Simulation summary

Ce₂PuI₆ [C2/m]
functional: r2SCAN+rVV10
magnetisation: 0.32 T